Computed values

At the HSE06 hybrid DFT level, orthorhombic CrVO4 (Cmcm) shows a sizes of the largest moments within atomic spheres (Cr) of 2.42 μB. Experimentally, it has an ordered moment of 2.1 μB (CrVO4 type, for Cr, neutron diffraction).

At the HSE06 hybrid DFT level, monoclinic Sr2UVO6 (P2_1/c) shows a sizes of the largest moments within atomic spheres (V) of 1.53 μB and a sizes of the largest moments within atomic spheres (U) of 0.86 μB.

At the HSE06 hybrid DFT level, monoclinic Y4Si2C (C2/m) shows a sizes of the largest moments within atomic spheres (Y) of 0.14 μB.

At the HSE06 hybrid DFT level, InAl2Cl8 (C2/m) shows a sizes of the largest moments within atomic spheres (In) of 0.35 μB.

At the HSE06 hybrid DFT level, Sr2V(BO3)2 (R-3m) shows a sizes of the largest moments within atomic spheres (V) of 2.25 μB.

At the HSE06 hybrid DFT level, Ag2ZnFeO4 (P2/m) shows a sizes of the largest moments within atomic spheres (Fe) of 3.67 μB.

At the HSE06 hybrid DFT level, orthorhombic NaFeBr3 (Ama2) shows a sizes of the largest moments within atomic spheres (Fe) of 3.53 μB.

According to HSE06 hybrid DFT, BiNiPuO6 (P-31c) has a sizes of the largest moments within atomic spheres (Ni) of 1.70 μB, a sizes of the largest moments within atomic spheres (Pu) of 1.40 μB and a sizes of the largest moments within atomic spheres (O) of 0.14 μB.

At the HSE06 hybrid DFT level, monoclinic Ca2NiSbO6 (P2_1/m) shows a sizes of the largest moments within atomic spheres (Ni) of 1.15 μB and a sizes of the largest moments within atomic spheres (O) of 0.21 μB.

At the HSE06 hybrid DFT level, alpha-Cu(IO3)2 shows a sizes of the largest moments within atomic spheres (Cu) of 0.78 μB.

According to HSE06 hybrid DFT, monoclinic Sr2Ni(PO4)2 (P2_1/c) has a sizes of the largest moments within atomic spheres (Ni) of 1.74 μB.

At the HSE06 hybrid DFT level, cubic YMn3Al4O12 (Im-3) shows a sizes of the largest moments within atomic spheres (Mn) of 3.36 μB.

At the HSE06 hybrid DFT level, KVHBP2O9 (P-1) shows a sizes of the largest moments within atomic spheres (V) of 1.55 μB.